Computed values

Compound & Symmetry & Theory & Result \\
\hline
MgSn5Te6 & C2/m & r2SCAN+rVV10 & stiffness matrix element C46 18.5 GPa \\
CrPd3 intermetallic & I4/mmm, no. 139 & r²SCAN & Cr 3d contribution to N(EF) in states per eV per Cr atom 1.63; Pd 4d contribution to N(EF) in states per eV per Pd atom 1.03 \\
Ca(111) grown on ZrPtGe(001) & - & r2SCAN+rVV10 & interface separation energy 2.74 J/m²; shortest film–substrate distance 2.90 angstrom; contact potential across the interface -1.38 eV \\
niobium cobalt aluminum antimonide (Nb2Co2AlSb) & I-42d, no. 122 & r2SCAN shifted to the HSE06 gap & n(0) 4.50; ε∞ 20.3; refractive index at 589 nm 6.26; Δn (long-wavelength limit) 0.011; birefringence at a wavelength of 589 nm 0.017; direct-transition absorption onset at α = 1 × 10⁴ cm⁻¹ 1.49 eV \\
Al2NP & R3m, no. 160 & PET-MAD-S 1.6+D3(BJ) (machine-learned potential) & V/N 14.7 Å³ per atom \\
strontium palladium titanium oxide (Sr2PdTiO6) & I4/m, no. 87 & r²SCAN & in-plane electron effective mass m*ab 0.26 mₑ; electron mass parallel to the c-axis 4.5 mₑ \\
HoMoO4Cl & C2/m & r²SCAN & c-axis hole effective mass 0.56 mₑ \\
NiP2O6 & C2/c, no. 15 & HSE06 & ε∞ 2.71; index of refraction 1.65; birefringence 0.019; reflectance R (hν < Eg) 0.060; electronic polarisability 9.01 Å³ per formula unit \\